Formula, Symmetry, Theory, c44 [GPa], Poisson's ratio from the Hill-averaged bulk and shear moduli, "Speed of sound (longitudinal, polycrystalline) [km s⁻¹]", Polycrystalline transverse sound velocity [km s⁻¹], θD^el [K]
TiWGeSi3, P4mm, PET-OMAD-S (machine-learned potential), 150.5, 0.222, 6.370, 3.806, 520.2